Computed values

r²SCAN gives FeCo5Pt12 in Cmmm a Fe 3d PDOS at EF (states/eV/Fe atom) of 0.33, a Co 3d PDOS at EF (states/eV/Co atom) of 0.75 and a Pt 5d PDOS at EF (states/eV/Pt atom) of 0.34.
r²SCAN gives tetragonal MgIr4Ga3 in P4/mmm (remark: metallic, and in good metals electrons carry most of the heat) a Pugh's ratio B/G of 2.07, a longitudinal speed of sound of 5.00 km/s, a transverse sound velocity of 2.71 km/s, a mean sound speed of 3.03 km/s, a Debye temperature of 375 K and a minimum lattice thermal conductivity κ_min of 1.0 W/(m K).
r²SCAN predicts that orthorhombic Ni3AsSe in Pmc2_1 has a real part of the relative permittivity at 633 nm of -4.3 and an Im(ε) at 633 nm of 19.
r2SCAN+rVV10 gives cubic Cs2AgScBr6 in Fm-3m a mean atoms-in-molecules (AIM) charge on Cs of 0.86 e, a mean atoms-in-molecules (AIM) charge on Ag of 0.57 e, a mean atoms-in-molecules (AIM) charge on Sc of 1.91 e and a mean atoms-in-molecules (AIM) charge on Br of -0.70 e.
r2SCAN+rVV10 shifted to the HSE06 gap predicts that monoclinic RbMgPuTe3 in P2_1/m has a calculated optical absorption onset relative to Eg of 0.45 eV, a direct-transition absorption onset at α = 10 × 10⁴ cm⁻¹ of 3.22 eV, a direct-transition absorption coefficient α(589 nm) of 0.00 per μm and a limiting efficiency of a 0.5-micrometre-thick solar cell based on the direct absorption spectrum of 12.9 %.
an index that was given by hand predicts that HgNbS2 in Pmc21 (gap: HSE06) (remark: with an index that was given by hand) has a reticle-induced offset in best focus between two pitches of 9.5 nm, a layer thickness d (OD = 3, λ = 193 nm) of 44 nm, a dense L/S contrast of the mask of 98.5 %, an optical constant n of the film at a wavelength of 193 nm of 3.60 and an extinction coefficient k of the film at 193 nm of 2.22.
GGA-PBEsol gives a vanadium dopant on a titanium site in rhombohedral Cr2TiTa2C5 in R3m (substituted fraction x = 1/4) (remark: not the ground state; doubtful: the cells may differ in a second way, such as a distortion that only some of them made, so their differences needn't come from the stated change) a substitution energy E_sub of 0.79 eV.
r²SCAN gives tetragonal Zr5PtGa2 in I4/mcm a fractional change in magnetic moment per fractional change in volume of 2.24 and a bulk modulus (K) of 123 GPa.
HSE06+SOC predicts that free holes in 2H-MoSeS in P6_3mc has a Seebeck coefficient (1e+18 cm⁻³ doping, 900 K) of 604 uV/K, a Seebeck coefficient (1e+19 cm⁻³ doping, 900 K) of 410 uV/K, a Seebeck coefficient (1e+20 cm⁻³ doping, 900 K) of 220 uV/K and a Seebeck coefficient (1e+21 cm⁻³ doping, 900 K) of 91 uV/K.
r²SCAN predicts that K2LiFeH6 in P-3m1 has a mean atoms-in-molecules (AIM) charge on K of 0.82 e, a mean atoms-in-molecules (AIM) charge on Li of 0.86 e, a mean atoms-in-molecules (AIM) charge on Fe of 0.66 e and a mean atoms-in-molecules (AIM) charge on H of -0.53 e.
r²SCAN gives trigonal Pt3Ag2 in P-3m1 a ratio of absorption cross-section to particle volume for a small sphere suspended in water at wavelengths of 400 to 700 nm of 19 μm²/μm³ and a ratio of absorption cross-section to particle volume for a small sphere suspended in water at wavelengths of 700 to 1350 nm of 3.1 μm²/μm³.
GGA-PBEsol gives orthorhombic ordered In0.8Al0.2Sb0.6As0.4 in Imm2 a modulus of rigidity (Hill average) of 24.28 GPa, a Hill-averaged Young's modulus of 62.58 GPa, a Poisson's ratio from the Hill-averaged bulk and shear moduli of 0.289, an empirical Vickers hardness estimate of 3.666 GPa, a polycrystalline longitudinal elastic wave velocity vl of 3.893 km/s and a transverse acoustic velocity vT in polycrystalline form of 2.122 km/s.
r²SCAN gives a (001) slab of umbite (K2ZrSi3O9·H2O) (H termination above H, O, half a plane of O, Si, half a plane of O, KO and KO) an outward displacement of the outermost H atoms relative to the slab centre of -0.90 Å.
r2SCAN+SOC predicts that electrons in TmNiSb in F-43m (remark: The undoped crystal's own electrons and holes change the coefficient by 10 μV/K or more up to 10¹⁹ per cm³ at 600 K and up to 10²⁰ at 900 K, and the second set's often at heavier doping and lower temperature too. Those values, of which some even have their sign reversed, hang on the gap, and on giving electrons and holes the same relaxation time. In the DFT code and without spin-orbit coupling, HSE06 gives these bands a gap of 0.41 eV) has a Seebeck coefficient (1e+18 cm⁻³ doping, 300 K) of -604 uV/K, a Seebeck coefficient (1e+19 cm⁻³ doping, 300 K) of -411 uV/K, a Seebeck coefficient (1e+20 cm⁻³ doping, 300 K) of -217 uV/K and a Seebeck coefficient (1e+21 cm⁻³ doping, 300 K) of -60 uV/K.
r2SCAN with HSE06 band edges predicts that Zr5Si3 on top of InAs(110) (remark: this method failed a lab check: a barrier's change between two contacts on one III–V crystal; this method failed a lab check: a barrier's change between two nitrides or other such compounds on Si or Ge) has an n-type SBH of -0.440 eV and a p-type SBH of 0.689 eV.
HSEsol predicts that orthorhombic IrPt in Pmma (lattice parameters set to CoPt values) has a calculated E_gap of 0.00 eV.
r2SCAN+rVV10 predicts that a (116) slab of tetragonal BeSiSb2 in I-42d has a surface energy of 0.94 J m-2.
r2SCAN+U predicts that monoclinic RbNa2Mn3(P2O7)2Cl in C2/c has a mean atoms-in-molecules (AIM) charge on Rb of 0.90 e, a mean atoms-in-molecules (AIM) charge on Na of 0.90 e, a mean atoms-in-molecules (AIM) charge on Mn of 1.59 e, a mean atoms-in-molecules (AIM) charge on P of 3.87 e, a mean atoms-in-molecules (AIM) charge on O of -1.58 e and a mean atoms-in-molecules (AIM) charge on Cl of -0.79 e.
HSE predicts that rhombohedral CsCeZn2Br8 in R-3 has a calculated E_gap of 4.20 eV.
the study of a defect (r2SCAN, against HSE06's band edges) gives a sodium interstitial defect (Na(i)) in β-Ga2O3 an energy of formation of the defect with the Fermi energy at the gap centre, in the growth limit that favours it of 1.57 eV and a midgap interstitial formation energy E_form relative to the elemental phase of 0.23 eV.
r²SCAN predicts that monoclinic KNaTeBr4Cl2 in C2 has an enthalpy of formation of -1.26 eV atom⁻¹.
HSE gives the complex formed by an aluminum dopant on a silicon site and a carbon antisite on the silicon site (Al(Si)–C(Si)) in zinc-blende SiC a complex binding energy for (Al(Si)–C(Si))^-1 formed from Al(Si)^-1 + C(Si)^0 (positive = bound) of -0.01 eV.
r2SCAN+rVV10 gives the (11-20) surface of AsF5 in P63/mmc a surface energy of 0.10 J m-2.
r2SCAN+rVV10 predicts that half-Heusler FeTiTe (remark: with spin-orbit coupling) has a decomposition energy (negative if stable) of 133 meV atom⁻¹.